DFT results

rubidium trimolybdate (Rb2Mo3O10) (C2/c, monoclinic), (110) slab
functional: DFT-r2SCAN
surface IP: 7.1 eV

TiTaO4(310) surface (I41md, tetragonal), outermost layer 2 O, subsurface TiTa, from the bulk band edges
functional: DFT-HSE06
surface IP: 6.0 eV

Ca2AlSbO6(10-1) surface (P21/c, monoclinic), outermost layer 2 O, subsurface O, from the bulk band edges
functional: DFT-r2SCAN
surface IP: 6.9 eV

KGd(CO3)2(001) surface (C2/c, monoclinic)
functional: DFT-r2SCAN
surface IP: 6.6 eV

Ba2Cd(HPO4)2(H2PO4)2(011) surface (P21/c, monoclinic), outermost layer H (out of BaHO2), subsurface BaO2 (out of BaHO2) and HO, from the bulk band edges
functional: DFT-HSE06
surface IP: 7.3 eV

Hg3As4O12I2(001) surface (C2/m, monoclinic)
functional: r2SCAN+rVV10
surface IP: 6.9 eV

SrGaGeH(10-10) surface (P3m1, trigonal), outermost layer GaH, subsurface Ge, from the bulk band edges
functional: DFT-r2SCAN
surface IP: 5.1 eV

nickel ultraphosphate (NiP4O11) (P21/c, monoclinic), (10-1) slab, outermost layer half a plane of O, subsurface half a plane of O, PO, P, PO, half a plane of O, 2 O, half a plane of O, 2 O, O, P, Ni, Ni, P, O, 2 O, 2 O, 2 O, 2 O, PO, P, PO, PO, P, PO, 2 O, 2 O, 2 O and 2 O, from the bulk band edges
functional: DFT-HSE06
surface IP: 9.8 eV

SrCaCu2As2(10-12) surface (P-3m1, trigonal), outermost layer As, subsurface Cu, from the bulk band edges
functional: DFT-r2SCAN
surface IP: 3.0 eV

AgCu2TaTe4(001) surface (P-42m, tetragonal)
functional: r2SCAN+rVV10
surface IP: 4.5 eV

BaSn2S5(010) surface (Pccn, orthorhombic), outermost layer S, subsurface Sn, from the bulk band edges
functional: DFT-HSE06
surface IP: 6.7 eV

AgAsO2(001) surface (C2, monoclinic)
functional: DFT-r2SCAN
surface IP: 5.2 eV

Rb2ZrCl4Br2(010) surface (C2/m, monoclinic), 3.6 Å film
functional: DFT (LDA)
surface IP: 6.9 eV